Simulation summary

crystal  symmetry  theory  result
rock-salt barium sulfide  -  PBEsol  cell volume V 256.7 Å³; number of formula units Z 4
Y3SiC  Pm-3m  BEEF-vdW  unit cell volume (5 atoms) 110.0 Å³